At the PET-MAD-S 1.6+D3(BJ) (machine-learned potential) level, ZnSnCl6 (No. 147) shows a volume of 24 Å³/atom.
At the DFT-PBEsol level, ScHfZr2 (No. 62) shows a bulk modulus of 92 GPa.
According to r²SCAN+rVV10, Zr4CTe5 (No. 12) has a unscreened plasma energy of free electrons of 2.57 eV, a least unscreened plasma energy over polarisations of 1.58 eV, a lowest plasmon of 17.82 eV, a sunlight absorbed by an opaque piece of 58 %, a daylight through a 10 nm film of 36 % and a width of hyperbolic range of 0.00 eV.
At the r²SCAN with HSE06 band edges level, the Mg_{Na} defect in ordered K1.5Na0.5ThO3 (No. 15) (in the growth that favours it most) shows a formation energy with Fermi level at valence band top (charge +1) of -1.65 eV.
According to DFT-HSE06, TiMoAuAl5 (No. 25) has an elastic Debye temperature of 472.7 K.
At the DFT-r2SCAN level, the Va_{W} defect in 2H-tungsten disulphide (No. 194) (remark: v_W(-3) may not be converged) shows a transition level above valence band (-2/-3) of 1.19 eV.
At the r²SCAN+rVV10 level, Al2Se3 (P3m1) shows an energy above hull of 22 meV/atom, a cohesive energy of 4.09 eV/atom and a density of 4.21 g/cm³. In the lab, Al2Se3 (phase not stated) shows a cohesive energy of 3.93 eV per atom (heats of formation). In the lab, Al2Se3 (α) shows a density of 3.91 g/cm³.
According to r²SCAN+rVV10, C12H14CoN4O6 (P-1) has an electrons per atom (filled shells, N 2p) of 3.3, a band centre from the valence band top (filled shells, N 2p) of -5.01 eV, an electrons per atom (filled shells, H 1s) of 0.6 and a band centre from the valence band top (filled shells, H 1s) of -6.59 eV.